According to r2SCAN meta-GGA, Cd4 O1 Se3 (Cm) has a mean distance from Se to its 4 nearest neighbours of 2.646 Å and a mean distance from O to its 4 nearest neighbours of 2.291 Å.